DFT results

## RbLiZnS2 (space group No. 15)
PBEsol results
lowest zone-center optical phonon frequency (negative if imaginary): 41.62 cm-1
relative permittivity εr (electronic contribution, averaged over directions): 4.457
polarization-averaged long-wavelength refractive index: 2.111

## CaMgSi2O6 (space group C2/c)
r²SCAN results
rigidity modulus: 44.3 GPa
Young modulus: 114 GPa
Poisson's ratio (μ): 0.28
density ρ: 2.88 g/cm3
bulk modulus −V(∂P/∂V): 73.1 GPa
AU: 3.6
measured: shear modulus 67 GPa (Ca-pyroxene), Young's modulus 165 GPa (diopside, polycrystal, quasi-isotropic average), Poisson's ratio 0.26 (diopside, isotropic mean value for mineral), density 3.3 g/cm³ (diopside, specific gravity), bulk modulus 114 GPa (diopside, 298 K, isothermal)

## Li4PdCd (space group Cmcm)
r²SCAN results
interband contribution to ε2 at 3 eV: 5.3
interband contribution to ε2 at 5 eV: 1.7

## Au2Al (space group No. 65)
SCAN+rVV10 results
average volume per atom: 15.9 Å3/atom